GaP; PET-MAD-S 1.6+D3(BJ) (machine-learned potential); cell volume V 159.4 Å³; number of atoms in the cell 8; volume per atom 19.92 Å³